Simulation summary

- CaMnZr$_2$N$_4$ [Cmcm]: r2SCAN average Bader volume of Ca 12.5 Å^3, average Bader volume of Mn 9.7 Å^3, average Bader volume of Zr 11.0 Å^3, average Bader volume of N 14.6 Å^3
- BaPt3Si [P4mm]: r2SCAN rigidity modulus 48 GPa, tensile modulus 128 GPa